| Formula | Space group | Method | Result |
|---|---|---|---|
| Ag2IrCl6 | R-3 | rVV10 | unit cell volume (hexagonal axes, Z = 3) 616.0 Å³ |
| Ga5AlN6 | Cmmm | GFN1-xTB (tight binding) | cell volume 261.2 Å³; number of atoms in the cell 24; volume per atom 10.88 Å³ |
| Ca3Pt5Al6 | Pmmn | DFT-r2SCAN | unit cell volume (28 atoms) 508.2 Å³ |
| Ti4Fe3Co9 | Pm-3m | DFT-r2SCAN | cell volume V 196.0 Å³; number of formula units Z 1; volume per atom 12.25 Å³ |